DFT results

r2SCAN predicts that DyCoGa5 (space group P4/mmm) has a unscreened plasma energy of free electrons of 4.81 eV, a least unscreened plasma energy over polarisations of 3.64 eV, a lowest plasmon of 14.95 eV, a sunlight absorbed by an opaque piece of 42 %, a daylight through a 10 nm film of 16 % and a width of hyperbolic range of 0.00 eV. r²SCAN+U gives Li2MnSn3O8 (lithium manganese tin oxide) (space group R-3m, #166) a largest spin moment within a sphere of 4.27 μB. r²SCAN+rVV10 shifted to the HSE06 gap gives C14H12O2 (space group P-1, #2) an onset of direct absorption at 1 per μm of 3.67 eV, a calculated onset above band gap of 0.10 eV, an onset of direct absorption at 10 per μm of 4.39 eV, a direct absorption at 589 nm of 0.00 per μm and an efficiency of an ideal solar cell 0.5 μm thick by direct absorption of 0.6 %. r2SCAN gives BaLa2PdO5 (barium lanthanum palladium oxide) (space group P4/mbm, #127) a gap slope with pressure of 22.0 meV/GPa, a calculated gap slope with log volume of -2.71 eV, a calculated least direct gap slope with log volume of -2.58 eV and a hydrostatic bulk modulus of 123 GPa. r²SCAN+rVV10 gives La2AsTe (space group R-3m) a bulk modulus of 66 GPa. r2SCAN predicts that Gd4Zr3O12 (gadolinium zirconium oxide) (space group P-1, #2) has a mean electron mass of 8.00 electron masses. r2SCAN gives intermetallic Ag6Zn2In (space group C2/c, #15) a mean Bader basin volume (Ag) of 18.1 Å³, a mean Bader basin volume (Zn) of 13.8 Å³ and a mean Bader basin volume (In) of 18.7 Å³. r2SCAN predicts that AsF8K2 (space group C2/m, #12) has a quadrupole coupling size (As) of 17.4 MHz and a highest NQR line (As) of 8.75 MHz. HSE06 predicts that CsAg4Cl7 (cesium silver chloride) (space group Immm, #71) has a sizes of the largest moments within atomic spheres (Ag) of 0.18 μB and a sizes of the largest moments within atomic spheres (Cl) of 0.10 μB. r2SCAN gives F3Fr3H12N4 (space group I-43d, #220) an energy of formation of -1.0 eV per atom. r2SCAN predicts that intermetallic TaPd4Cu3 (space group I4/mmm, #139) has a bulk modulus of 184 GPa. HSE06+SOC predicts that In0.25Al0.5625Ga0.1875As/In0.3125Ga0.6875As0.6875Sb0.3125, (001) orientation, at the in-plane lattice constant of InP has an electron barrier from the first layer into the second of -0.416 eV, a hole barrier from the first layer into the second of -0.592 eV, a calculated first layer's gap of 1.487 eV and a calculated second layer's gap of 0.478 eV.